Computed values

When NiOsCl6 in C2 is calculated with DFT (LDA), the magnetic moment is 0.09 μB/formula unit. When tantalum dioxyfluoride (TaO$_2$F) in P2$_1$/c is calculated with r²SCAN+rVV10, the magnetic moment is 0.00 μB/formula unit. We ran DFT-PBE on LuKCs$_2$F$_6$ in Fm$\bar{3}$m and found that its magnetic moment is 0.00 μB/formula unit. We ran r²SCAN+U on AgCoRhF6 in P312 and found that its magnetic moment is 3.00 μB/formula unit. We ran DFT (r2SCAN) on NiPt$_2$Co in Pmmm and found that its magnetic moment is 3.68 μB/formula unit. When Ni$_9$ThSi$_4$ in I4$_1$/amd is calculated with DFT (r2SCAN), the magnetic moment is 0.00 μB/formula unit. When CrMnPd6 in P4/mmm is calculated with DFT (r2SCAN), the magnetic moment is 0.00 μB/formula unit. When antiperovskite ZnNi$_3$C is calculated with DFT (r2SCAN), the magnetic moment is 0.00 μB/formula unit. When Mo$_2$W$_3$Nb$_2$ in I4/mmm is calculated with DFT (r2SCAN), the magnetic moment is 0.00 μB/formula unit. When MoTiS$_2$ in P$\bar{6}$m2 is calculated with DFT (r2SCAN), the magnetic moment is 0.00 μB/formula unit. We ran HSE06+D3 on N$_2$H$_8$ThW$_6$S$_{20}$Br$_8$Cl$_6$ in P$\bar{1}$ and found that its magnetic moment is 0.00 μB/formula unit. When MnFe3PtPd in Pmm2 is calculated with DFT-PBEsol (remark: doubtful; another spin order may be lower), the magnetic moment is 5.67 μB/formula unit.